First-principles data

formula & space group & theory & result \\
\hline
U2Ti & P6/mmm & PBEsol + spin-orbit coupling & Drude plasma energy 3.3 eV; vF,rms 0.22 ×10⁶ m/s; logarithmic moment ωln of the Eliashberg function 10 meV; λ-weighted rms phonon frequency √⟨ω²⟩ 15 meV; λ⟨(ħω)²⟩ 130 meV²; phonon energy at which the cumulative electron-phonon coupling λ(ω) reaches half its total 9.9 meV \\
MgPd6Bi & P4/mmm & PBEsol + spin-orbit coupling & Drude plasma energy 3.5 eV; vF,rms 0.33 ×10⁶ m/s; logarithmic moment ωln of the Eliashberg function 10 meV; λ-weighted rms phonon frequency √⟨ω²⟩ 12 meV; λ⟨(ħω)²⟩ 47 meV²; phonon energy at which the cumulative electron-phonon coupling λ(ω) reaches half its total 10 meV \\
HfGeS & P4/nmm & r²SCAN & Drude plasma energy 3.1 eV; vF,rms 0.69 ×10⁶ m/s; spin-summed density of states at the Fermi energy 0.13 per eV per atom; Eliashberg coupling constant λ 0.17; transport EPC parameter 0.19; phonon energy at which the cumulative transport electron-phonon coupling reaches half its total 18 meV \\
D019 Ti3Ga & P63/mmc, No. 194 & r²SCAN & Drude plasma energy 2.5 eV; vF,rms 0.27 ×10⁶ m/s; spin-summed density of states at the Fermi energy 0.54 per eV per atom; Eliashberg coupling constant λ 0.27; transport EPC parameter 0.29; phonon energy at which the cumulative transport electron-phonon coupling reaches half its total 25 meV \\